Calculated properties

formula	symmetry	method	remark	result
plutonium trichloride	P6₃/m	LDA+U+SOC	-	total spin moment 4.48 μB/formula unit
manganese(III) fluoride	Imma	r2SCAN+U	-	magnetic moment per formula unit 4.0 μB
Cu₂CdGeSe₂S₂	C2	r2SCAN	-	total spin moment per formula unit 0.00 μB
K₂LaIO₆	P6₃/mmc	r2SCAN	-	total magnetic moment 0.00 μB per formula unit
MnFePtNi	R3m	r2SCAN	not the ground state	total magnetic moment 7.51 μB per formula unit
SrLaVO₄	Fmm2	PBEsol	doubtful: it relaxed to a cell whose proportions differ from the given one's by over 8%; another spin order may be lower	magnetic moment 1.83 μB per formula unit
TiCoNiAl	F4̄3m	PBEsol	-	total magnetic moment per formula unit 0.17 μB
strontium manganate(VI)	P2₁/c	r2SCAN+U	the magnetic order is undecided	total spin moment 1.00 μB per formula unit